Simulation summary

Pb3ZnS2Se2 (P3m1); PBEsol; volume of the conventional unit cell: 243.5 Å³; number of formula units Z: 1
SrSb2HfO6 (R3); r2SCAN; conventional cell volume (hexagonal axes, 30 atoms): 545.7 Å³
YBS3 (C2/m); r2SCAN+D3(BJ)-ATM+SOC; cell volume V: 359.1 Å³; number of atoms in the cell: 20
PtCu2Al4 (C2/m); HSE06; unit cell volume: 200.2 Å³; number of atoms in the cell: 14; volume per atom: 14.30 Å³
Li5Fe3Ti2O10 (P-1); r2SCAN+U; cell volume: 185.6 Å³; number of atoms in the cell: 20; volume per atom: 9.280 Å³
PtAl3 (P-3m1); SG4; unit cell volume: 62.10 Å³; number of atoms in the cell: 4
Ca8ZnFe6SnSi16O48 (C2); r2SCAN+U; unit-cell volume (160 atoms): 1843 Å³; volume per atom: 11.52 Å³
PtAg5 (P-3m1); EAM (force field); unit cell volume (6 atoms): 98.37 Å³; volume per atom: 16.40 Å³
Ta4In (C2/m); r2SCAN; unit cell volume (Z = 2): 186.7 Å³; volume per atom: 18.67 Å³
SbIF2 (Pmn21); r2SCAN+rVV10; unit cell volume: 213.0 Å³; number of formula units Z: 2
NaCaScF6 (C2/c); r2SCAN; unit cell volume (36 atoms): 441.4 Å³
Lu2CuFeO5 (R3m); r2SCANh; unit cell volume (hexagonal axes): 354.5 Å³; number of formula units Z: 3; volume per atom: 13.13 Å³
MgBeSe2 (I-42d); PBEsol; unit-cell volume (Z = 4): 337.7 Å³
V2AgAl (P4/mmm); r2SCAN; volume of the conventional unit cell (4 atoms): 60.40 Å³
CaAu2In2 (I4/mmm); PET-OMat-S (machine-learned potential); volume of the conventional unit cell (Z = 2): 243.6 Å³
CuZn2AlTe4 (I-42m); PBEsol; unit cell volume (16 atoms): 437.8 Å³